Simulation summary

Calculations on the (Cd_In–Hᵢ) defect complex in zinc-blende InP with DFT-HSE06 (remark: shallow levels aren't counted) yield an only thermodynamically stable charge state of 0 e.

Calculations on the (Be_Ga–Sn_Ga) defect complex in alpha-GaN with DFT-HSE06 (remark: shallow levels aren't counted) yield an only thermodynamically stable charge state of 0 e.

Calculations on the (Hf_In–Sn_Ga) defect complex in InGaZnO₄ [P2/m] (an ordered alloy) with DFT-HSE06 (remark: Hf_In–Sn_Ga(+2) can rearrange into a lower defect; shallow levels aren't counted) yield an only thermodynamically stable charge state of 2 e.

Calculations on the (Ge_In–Sn_In) defect complex in bixbyite In₂O₃ [Ia-3] with DFT-HSE06 (remark: shallow levels aren't counted) yield an only thermodynamically stable charge state of 2 e.